| Formula | Symmetry | Theory | Result |
|---|---|---|---|
| monoclinic HfPt$_{2}$Se$_{6}$ | C2/m | r2SCAN+D3(BJ) | cell volume (18 atoms) 419.3 Å³; volume per atom 23.30 Å³ |
| Cs2RbAg3P2 | R-3m | DFT (r2SCAN) | cell volume (hexagonal axes) 751.2 Å³; number of atoms in the cell 24 |
| tetragonal NbP (niobium phosphide) | I4$_{1}$md | DFT (r2SCAN) | cell volume (Z = 4) 127.5 Å³ |
| tetragonal CdCo$_{2}$P$_{2}$ | I4/mmm | DFT (LDA) | cell volume 127.3 Å³; number of atoms in the cell 10; volume per atom 12.73 Å³ |
| tetragonal Ag$_{6}$CdGa | P4/mmm | DFT (LDA) | cell volume (8 atoms) 131.3 Å³ |
| monoclinic AcAlCl$_{6}$ | Cc | r2SCAN+rVV10 | cell volume (Z = 4) 1126 Å³ |
| cubic perovskite calcium stannate | - | DFT (r2SCAN) | cell volume (5 atoms) 65.13 Å³; volume per atom 13.03 Å³ |
| tetragonal Pd$_{3}$Pt | I4/mmm | DFT (LDA) | cell volume (8 atoms) 114.5 Å³ |
| cubic Li$_{2}$CaSi | Fm$\bar{3}$m | MACE-MPA-0 (machine-learned potential) | cell volume 289.2 Å³; number of atoms in the cell 16 |
| Cd2SeTe | I-42d | DFT (r2SCAN) | cell volume 510.4 Å³; number of atoms in the cell 16; volume per atom 31.90 Å³ |
| tetragonal BaPbTi$_{2}$O$_{6}$ | I4mm | MACE-MPA-0 (machine-learned potential) | cell volume (Z = 2) 284.1 Å³ |
| rhombohedral CaTiO$_{3}$ (calcium titanate) | R3c | DFT (r2SCAN) | cell volume (hexagonal axes, Z = 6) 340.2 Å³; volume per atom 11.34 Å³ |
| CuBSTe | I212121 | DFT (PBEsol) | cell volume 273.6 Å³; number of atoms in the cell 16 |
| cubic Ba$_{2}$ZnGe | Fm$\bar{3}$m | DFT (PBEsol) | cell volume (Z = 4) 505.8 Å³ |
| hexagonal Y$_{2}$Si$_{3}$O$_{9}$ | P6$_{3}$/mcm | DFT (r2SCAN) | cell volume 373.0 Å³; number of formula units Z 2 |
| tetragonal La$_{2}$ScCu | P4mm | PET-OMat-S (machine-learned potential) | cell volume 106.7 Å³; number of formula units Z 1 |
| monoclinic Mg$_{2}$ZrTaN$_{4}$ | P2/m | DFT (r2SCAN) | cell volume 87.02 Å³; number of formula units Z 1 |
| cubic YAlF$_{6}$ | Fm$\bar{3}$m | PET-OMat-S (machine-learned potential) | cell volume (32 atoms) 514.9 Å³ |
| cubic LiCu | Fd$\bar{3}$m | DFT (r2SCAN) | cell volume 200.6 Å³; number of formula units Z 8 |
| Sr2SBr2 | R-3m | r2SCAN+rVV10 | cell volume (hexagonal axes, 15 atoms) 487.4 Å³; volume per atom 32.50 Å³ |
| ZnPSeS2 | C2/m | HSE06+D3 | cell volume (Z = 4) 400.8 Å³; volume per atom 20.04 Å³ |
| monoclinic Al$_{4}$SbPAs$_{2}$ | Pm | DFT (PBE) | cell volume 195.2 Å³; number of formula units Z 1 |
| monoclinic Ca$_{8}$Cu$_{2}$Al | C2/m | DFT (r2SCAN) | cell volume 692.8 Å³; number of formula units Z 2 |
| monoclinic C$_{4}$H$_{10}$Cl$_{2}$N$_{10}$Zn | C2/c | r2SCAN+rVV10 | cell volume (108 atoms) 1143 Å³ |
| monoclinic YGaSe$_{2}$ | Pm | DFT (r2SCAN) | cell volume (4 atoms) 89.22 Å³ |
| hexagonal BaHgSn | P6$_{3}$/mmc | DFT (PBEsol) | cell volume (Z = 2) 195.6 Å³ |
| LiLuPtGe | F-43m | optB86b-vdW | cell volume 265.1 Å³; number of atoms in the cell 16 |
| tetragonal BaNiGa$_{6}$ | P4/mmm | DFT (r2SCAN) | cell volume 153.0 Å³; number of formula units Z 1 |
| tetragonal Ba$_{3}$Ti$_{2}$O$_{7}$ | I4/mmm | hybrid DFT (HSE06) | cell volume (24 atoms) 338.9 Å³ |
| cubic LuCd$_{2}$Al | Fm$\bar{3}$m | DFT (r2SCAN) | cell volume (Z = 4) 335.4 Å³; volume per atom 20.96 Å³ |
| tetragonal CrPt$_{6}$Mn | P4/mmm | DFT (PBEsol) | cell volume 115.5 Å³; number of formula units Z 1; volume per atom 14.43 Å³ |
| tetragonal Sn$_{4}$ZnS$_{5}$ | I4/mmm | BLYP | cell volume 549.3 Å³; number of atoms in the cell 20; volume per atom 27.47 Å³ |